{"formula": "As3ClMn5O12", "sg": "P63/m, hexagonal", "xc": "r²SCAN+U shifted to the HSE06 gap", "direct-transition absorption onset at α = 1 × 10⁴ cm⁻¹ [eV]": 4.27, "theoretical energy difference ΔE (absorption onset minus band gap) [eV]": 0.78, "direct-transition absorption onset at α = 10 × 10⁴ cm⁻¹ [eV]": 5.59, "optical absorption coefficient for vertical transitions at a wavelength of 589 nm [per μm]": 0.00, "limiting efficiency of a 0.5-micrometre-thick solar cell based on the direct absorption spectrum [%]": 0.2}
{"formula": "AcNa3Pu2S6", "sg": "C2/m, monoclinic", "xc": "r²SCAN shifted to the HSE06 gap", "direct-transition absorption onset at α = 1 × 10⁴ cm⁻¹ [eV]": 2.81, "theoretical energy difference ΔE (absorption onset minus band gap) [eV]": 0.05, "direct-transition absorption onset at α = 10 × 10⁴ cm⁻¹ [eV]": 3.54, "optical absorption coefficient for vertical transitions at a wavelength of 589 nm [per μm]": 0.00, "limiting efficiency of a 0.5-micrometre-thick solar cell based on the direct absorption spectrum [%]": 6.5}
{"formula": "GeK2SSe2", "sg": "P-1, triclinic", "xc": "r²SCAN+rVV10 shifted to the HSE06 gap", "direct-transition absorption onset at α = 1 × 10⁴ cm⁻¹ [eV]": 3.33, "theoretical energy difference ΔE (absorption onset minus band gap) [eV]": 0.32, "direct-transition absorption onset at α = 10 × 10⁴ cm⁻¹ [eV]": 3.77, "optical absorption coefficient for vertical transitions at a wavelength of 589 nm [per μm]": 0.00, "limiting efficiency of a 0.5-micrometre-thick solar cell based on the direct absorption spectrum [%]": 2.3}
{"formula": "barium hexafluoropalladate(IV)", "sg": "R-3m, rhombohedral", "xc": "r²SCAN shifted to the HSE06 gap", "direct-transition absorption onset at α = 1 × 10⁴ cm⁻¹ [eV]": 4.57, "theoretical energy difference ΔE (absorption onset minus band gap) [eV]": 0.27, "direct-transition absorption onset at α = 10 × 10⁴ cm⁻¹ [eV]": 5.92, "optical absorption coefficient for vertical transitions at a wavelength of 589 nm [per μm]": 0.00, "limiting efficiency of a 0.5-micrometre-thick solar cell based on the direct absorption spectrum [%]": 0.0}
{"formula": "Mg3Mo2O8(OH)2", "sg": "P21/c", "xc": "r²SCAN shifted to the HSE06 gap", "direct-transition absorption onset at α = 1 × 10⁴ cm⁻¹ [eV]": 5.67, "theoretical energy difference ΔE (absorption onset minus band gap) [eV]": 0.02, "direct-transition absorption onset at α = 10 × 10⁴ cm⁻¹ [eV]": 5.78, "optical absorption coefficient for vertical transitions at a wavelength of 589 nm [per μm]": 0.00, "limiting efficiency of a 0.5-micrometre-thick solar cell based on the direct absorption spectrum [%]": 0.0}
{"formula": "Au3Cs2F12Li", "sg": "R-3, rhombohedral", "xc": "r²SCAN shifted to the HSE06 gap", "direct-transition absorption onset at α = 1 × 10⁴ cm⁻¹ [eV]": 4.69, "theoretical energy difference ΔE (absorption onset minus band gap) [eV]": 0.10, "direct-transition absorption onset at α = 10 × 10⁴ cm⁻¹ [eV]": 6.59, "optical absorption coefficient for vertical transitions at a wavelength of 589 nm [per μm]": 0.00, "limiting efficiency of a 0.5-micrometre-thick solar cell based on the direct absorption spectrum [%]": 0.0}
{"formula": "Ca3MoO6", "sg": "C2/m", "xc": "r²SCAN shifted to the HSE06 gap", "direct-transition absorption onset at α = 1 × 10⁴ cm⁻¹ [eV]": 4.04, "theoretical energy difference ΔE (absorption onset minus band gap) [eV]": 0.31, "direct-transition absorption onset at α = 10 × 10⁴ cm⁻¹ [eV]": 4.15, "optical absorption coefficient for vertical transitions at a wavelength of 589 nm [per μm]": 0.00, "limiting efficiency of a 0.5-micrometre-thick solar cell based on the direct absorption spectrum [%]": 0.1}
{"formula": "LiCuCoF6", "sg": "P42nm", "xc": "r²SCAN+U shifted to the HSE06 gap", "direct-transition absorption onset at α = 1 × 10⁴ cm⁻¹ [eV]": 2.92, "theoretical energy difference ΔE (absorption onset minus band gap) [eV]": 0.00, "direct-transition absorption onset at α = 10 × 10⁴ cm⁻¹ [eV]": 2.92, "optical absorption coefficient for vertical transitions at a wavelength of 589 nm [per μm]": 0.00, "limiting efficiency of a 0.5-micrometre-thick solar cell based on the direct absorption spectrum [%]": 4.7}
{"formula": "Cl5Li4Na", "sg": "C2/m, monoclinic", "xc": "r²SCAN shifted to the HSE06 gap", "direct-transition absorption onset at α = 1 × 10⁴ cm⁻¹ [eV]": 7.39, "theoretical energy difference ΔE (absorption onset minus band gap) [eV]": 0.01, "direct-transition absorption onset at α = 10 × 10⁴ cm⁻¹ [eV]": 7.94, "optical absorption coefficient for vertical transitions at a wavelength of 589 nm [per μm]": 0.00, "limiting efficiency of a 0.5-micrometre-thick solar cell based on the direct absorption spectrum [%]": 0.0}
{"formula": "O14P4SnV2", "sg": "P1, triclinic", "xc": "r²SCAN+U shifted to the HSE06 gap", "direct-transition absorption onset at α = 1 × 10⁴ cm⁻¹ [eV]": 3.29, "theoretical energy difference ΔE (absorption onset minus band gap) [eV]": 0.13, "direct-transition absorption onset at α = 10 × 10⁴ cm⁻¹ [eV]": 5.48, "optical absorption coefficient for vertical transitions at a wavelength of 589 nm [per μm]": 0.00, "limiting efficiency of a 0.5-micrometre-thick solar cell based on the direct absorption spectrum [%]": 1.8}
{"formula": "ZnV2Cl6", "sg": "C2/m", "xc": "r²SCAN+U+rVV10 shifted to the HSE06 gap", "direct-transition absorption onset at α = 1 × 10⁴ cm⁻¹ [eV]": 4.21, "theoretical energy difference ΔE (absorption onset minus band gap) [eV]": 0.29, "direct-transition absorption onset at α = 10 × 10⁴ cm⁻¹ [eV]": 5.35, "optical absorption coefficient for vertical transitions at a wavelength of 589 nm [per μm]": 0.00, "limiting efficiency of a 0.5-micrometre-thick solar cell based on the direct absorption spectrum [%]": 0.0}
{"formula": "barium selenate", "sg": "P21/c, monoclinic", "xc": "r²SCAN shifted to the HSE06 gap", "direct-transition absorption onset at α = 1 × 10⁴ cm⁻¹ [eV]": 6.77, "theoretical energy difference ΔE (absorption onset minus band gap) [eV]": 0.68, "direct-transition absorption onset at α = 10 × 10⁴ cm⁻¹ [eV]": 7.13, "optical absorption coefficient for vertical transitions at a wavelength of 589 nm [per μm]": 0.00, "limiting efficiency of a 0.5-micrometre-thick solar cell based on the direct absorption spectrum [%]": 0.0}
{"formula": "Br2Fr3I", "sg": "P-3m1, trigonal", "xc": "r²SCAN shifted to the HSE06 gap + SOC", "direct-transition absorption onset at α = 1 × 10⁴ cm⁻¹ [eV]": 4.40, "theoretical energy difference ΔE (absorption onset minus band gap) [eV]": 0.15, "direct-transition absorption onset at α = 10 × 10⁴ cm⁻¹ [eV]": 5.41, "optical absorption coefficient for vertical transitions at a wavelength of 589 nm [per μm]": 0.00, "limiting efficiency of a 0.5-micrometre-thick solar cell based on the direct absorption spectrum [%]": 0.0}
{"formula": "La2O2(SeO4)", "sg": "C2/c", "xc": "r²SCAN shifted to the HSE06 gap", "direct-transition absorption onset at α = 1 × 10⁴ cm⁻¹ [eV]": 5.43, "theoretical energy difference ΔE (absorption onset minus band gap) [eV]": 0.20, "direct-transition absorption onset at α = 10 × 10⁴ cm⁻¹ [eV]": 5.83, "optical absorption coefficient for vertical transitions at a wavelength of 589 nm [per μm]": 0.00, "limiting efficiency of a 0.5-micrometre-thick solar cell based on the direct absorption spectrum [%]": 0.0}
{"formula": "Ba3NpO9Sc2", "sg": "P-3m1, trigonal", "xc": "r²SCAN shifted to the HSE06 gap", "direct-transition absorption onset at α = 1 × 10⁴ cm⁻¹ [eV]": 3.99, "theoretical energy difference ΔE (absorption onset minus band gap) [eV]": 0.36, "direct-transition absorption onset at α = 10 × 10⁴ cm⁻¹ [eV]": 4.42, "optical absorption coefficient for vertical transitions at a wavelength of 589 nm [per μm]": 0.00, "limiting efficiency of a 0.5-micrometre-thick solar cell based on the direct absorption spectrum [%]": 0.0}
{"formula": "strontium hydride bromide", "sg": "P4/nmm, tetragonal", "xc": "r²SCAN shifted to the HSE06 gap", "direct-transition absorption onset at α = 1 × 10⁴ cm⁻¹ [eV]": 5.29, "theoretical energy difference ΔE (absorption onset minus band gap) [eV]": 0.43, "direct-transition absorption onset at α = 10 × 10⁴ cm⁻¹ [eV]": 5.91, "optical absorption coefficient for vertical transitions at a wavelength of 589 nm [per μm]": 0.00, "limiting efficiency of a 0.5-micrometre-thick solar cell based on the direct absorption spectrum [%]": 0.0}
{"formula": "AmLi3O4", "sg": "I4/mmm, tetragonal", "xc": "r²SCAN shifted to the HSE06 gap", "direct-transition absorption onset at α = 1 × 10⁴ cm⁻¹ [eV]": 3.20, "theoretical energy difference ΔE (absorption onset minus band gap) [eV]": 0.12, "direct-transition absorption onset at α = 10 × 10⁴ cm⁻¹ [eV]": 3.38, "optical absorption coefficient for vertical transitions at a wavelength of 589 nm [per μm]": 0.00, "limiting efficiency of a 0.5-micrometre-thick solar cell based on the direct absorption spectrum [%]": 2.3}
{"formula": "Cl3Cu2Fr", "sg": "Cmcm, orthorhombic", "xc": "r²SCAN+rVV10 shifted to the HSE06 gap", "direct-transition absorption onset at α = 1 × 10⁴ cm⁻¹ [eV]": 3.74, "theoretical energy difference ΔE (absorption onset minus band gap) [eV]": 0.46, "direct-transition absorption onset at α = 10 × 10⁴ cm⁻¹ [eV]": 5.86, "optical absorption coefficient for vertical transitions at a wavelength of 589 nm [per μm]": 0.00, "limiting efficiency of a 0.5-micrometre-thick solar cell based on the direct absorption spectrum [%]": 1.0}
{"formula": "Cl5FGe3", "sg": "Cm, monoclinic", "xc": "r²SCAN+rVV10 shifted to the HSE06 gap", "direct-transition absorption onset at α = 1 × 10⁴ cm⁻¹ [eV]": 3.96, "theoretical energy difference ΔE (absorption onset minus band gap) [eV]": 0.12, "direct-transition absorption onset at α = 10 × 10⁴ cm⁻¹ [eV]": 4.02, "optical absorption coefficient for vertical transitions at a wavelength of 589 nm [per μm]": 0.00, "limiting efficiency of a 0.5-micrometre-thick solar cell based on the direct absorption spectrum [%]": 0.0}
{"formula": "NpO8Rb3Ti2", "sg": "P-3m1, trigonal", "xc": "r²SCAN shifted to the HSE06 gap", "direct-transition absorption onset at α = 1 × 10⁴ cm⁻¹ [eV]": 3.57, "theoretical energy difference ΔE (absorption onset minus band gap) [eV]": 0.77, "direct-transition absorption onset at α = 10 × 10⁴ cm⁻¹ [eV]": 4.80, "optical absorption coefficient for vertical transitions at a wavelength of 589 nm [per μm]": 0.00, "limiting efficiency of a 0.5-micrometre-thick solar cell based on the direct absorption spectrum [%]": 1.6}
{"formula": "GdAlO3", "sg": "R-3c", "xc": "r²SCAN shifted to the HSE06 gap", "direct-transition absorption onset at α = 1 × 10⁴ cm⁻¹ [eV]": 6.58, "theoretical energy difference ΔE (absorption onset minus band gap) [eV]": 0.01, "direct-transition absorption onset at α = 10 × 10⁴ cm⁻¹ [eV]": 6.70, "optical absorption coefficient for vertical transitions at a wavelength of 589 nm [per μm]": 0.00, "limiting efficiency of a 0.5-micrometre-thick solar cell based on the direct absorption spectrum [%]": 0.0}
{"formula": "CH5FO4PSc", "sg": "P212121, orthorhombic", "xc": "r²SCAN+rVV10 shifted to the HSE06 gap", "direct-transition absorption onset at α = 1 × 10⁴ cm⁻¹ [eV]": 7.07, "theoretical energy difference ΔE (absorption onset minus band gap) [eV]": 0.05, "direct-transition absorption onset at α = 10 × 10⁴ cm⁻¹ [eV]": 7.41, "optical absorption coefficient for vertical transitions at a wavelength of 589 nm [per μm]": 0.00, "limiting efficiency of a 0.5-micrometre-thick solar cell based on the direct absorption spectrum [%]": 0.0}
{"formula": "Ba2Ga2O5", "sg": "Imma, orthorhombic", "xc": "r²SCAN shifted to the HSE06 gap", "direct-transition absorption onset at α = 1 × 10⁴ cm⁻¹ [eV]": 3.04, "theoretical energy difference ΔE (absorption onset minus band gap) [eV]": 0.26, "direct-transition absorption onset at α = 10 × 10⁴ cm⁻¹ [eV]": 4.39, "optical absorption coefficient for vertical transitions at a wavelength of 589 nm [per μm]": 0.00, "limiting efficiency of a 0.5-micrometre-thick solar cell based on the direct absorption spectrum [%]": 3.9}
{"formula": "At4CaFr2", "sg": "I4/mmm, tetragonal", "xc": "r²SCAN shifted to the HSE06 gap + SOC", "direct-transition absorption onset at α = 1 × 10⁴ cm⁻¹ [eV]": 2.96, "theoretical energy difference ΔE (absorption onset minus band gap) [eV]": 0.04, "direct-transition absorption onset at α = 10 × 10⁴ cm⁻¹ [eV]": 3.87, "optical absorption coefficient for vertical transitions at a wavelength of 589 nm [per μm]": 0.00, "limiting efficiency of a 0.5-micrometre-thick solar cell based on the direct absorption spectrum [%]": 5.0}